Simulation summary

When orthorhombic Mn2CoZn2LiO8 in P2_12_12_1 is calculated with r2SCAN+U, the calculated energy gap Eg of the framework with all Li atoms removed is 1.51 eV.